DFT results

| formula | space group | system | method | remark | result |
|---|---|---|---|---|---|
| AlRhRuW | P4mm | - | PBEsol | - | softest optical mode frequency at q = 0 (negative if unstable) 137.9 1/cm |
| Hf2CO | R3m | - | SevenNet-0 (machine-learned potential) | doubtful: it relaxed to a cell whose proportions differ from the given one's by over 8% | softest optical mode frequency at q = 0 (negative if unstable) 68.90 1/cm |
| MoP | P-6m2 | -1.5% uniaxial strain along [11-20] | r²SCAN | - | softest optical mode frequency at q = 0 (negative if unstable) 404.4 1/cm; total EPC strength λ 0.280; electron MFP at 300 K 10.85 nm |
| LaAl2As2 | P-3m1 | - | PET-OMat-S (machine-learned potential) | - | softest optical mode frequency at q = 0 (negative if unstable) 107.1 1/cm |
| half-Heusler NiHfSi | - | - | PBEsol | - | softest optical mode frequency at q = 0 (negative if unstable) 245.5 1/cm; average lattice thermal conductivity at 300 K 31.89 W m⁻¹ K⁻¹; lattice thermal conductivity (κ_xx + κ_yy + κ_zz)/3 at 300 K with one isotope per element 32.39 W m⁻¹ K⁻¹ |
| TiNi2Al | Fm-3m | - | SevenNet-0 (machine-learned potential) | - | softest optical mode frequency at q = 0 (negative if unstable) 53.27 1/cm |
| wurtzite ZnS | P63mc | +1% [0001] uniaxial strain, lateral dimensions fixed | PET-OMat-S (machine-learned potential) | - | softest optical mode frequency at q = 0 (negative if unstable) 76.89 1/cm |
| CdSeO3 | R-3c | - | PBEsol | - | softest optical mode frequency at q = 0 (negative if unstable) -421.7 1/cm |
| Na3As-type Na3P | - | ε_biax = -2% in the (0001) plane | PET-MAD-S 1.6 (machine-learned potential) | - | softest optical mode frequency at q = 0 (negative if unstable) 85.39 1/cm |
| delta-TiH2 | - | at 2 GPa | PBE | - | softest optical mode frequency at q = 0 (negative if unstable) 1130 1/cm |
| L12 ScAl3 | Pm-3m | at 5 GPa | PET-MAD-S 1.6 (machine-learned potential) | - | softest optical mode frequency at q = 0 (negative if unstable) 272.6 1/cm |
| Bi2PbTe4 | I-4m2 | - | PET-OMat-S (machine-learned potential) | - | softest optical mode frequency at q = 0 (negative if unstable) -78.26 1/cm |
| YScN2 | P4/nmm | - | SevenNet-0 (machine-learned potential) | - | softest optical mode frequency at q = 0 (negative if unstable) 131.4 1/cm |
| D022 TiAl3 | I4/mmm | at 3 GPa | rVV10 | - | softest optical mode frequency at q = 0 (negative if unstable) 206.1 1/cm |
| InTe | P63/mmc | - | PET-OMAD-S+D3(BJ) (machine-learned potential) | - | softest optical mode frequency at q = 0 (negative if unstable) 20.42 1/cm |
| Ti | P6/mmm | - | PBE | - | softest optical mode frequency at q = 0 (negative if unstable) 135.4 1/cm |